Computed values

Ta2Ti4CN2 in C2
functional: PBEsol+DMFT
Sommerfeld coefficient γ: 18.612 mJ/(mol K²)

AlCo<sub>2</sub>La<sub>2</sub> in Immm, orthorhombic
functional: PBEsol+DMFT
Sommerfeld coefficient γ: 9.880 mJ/(mol K²)

Cr6WSi in Pm-3
functional: PBEsol+DMFT
Sommerfeld coefficient γ: 24.808 mJ/(mol K²)

ZnNi<sub>3</sub>La<sub>2</sub>Sb<sub>4</sub> in P-4m2, tetragonal, under uniaxial strain of -0.5% in the [110] direction
functional: PBEsol+DMFT
Sommerfeld coefficient γ: 10.65 mJ/(mol K²)